AlGeI<sub>4</sub>Br<sub>2</sub> (space group I-42m, #121) by r2SCAN+rVV10 => principal EFG component V<sub>zz</sub> at I 91.96 10²¹ V/m², η<sub>Q</sub>(I) 0.04, highest pure quadrupole resonance frequency of iodine-127 458.8 MHz
AgICl<sub>4</sub> (space group Ibam, #72) by r2SCAN+D4 => principal EFG component V<sub>zz</sub> at I -178.63 10²¹ V/m², η<sub>Q</sub>(I) 0.02, highest pure quadrupole resonance frequency of iodine-127 891.4 MHz
InIBr<sub>2</sub>Cl<sub>2</sub> (space group C2/m, #12) by r²SCAN => principal EFG component V<sub>zz</sub> at I 195.51 10²¹ V/m², η<sub>Q</sub>(I) 0.08, highest pure quadrupole resonance frequency of iodine-127 974.3 MHz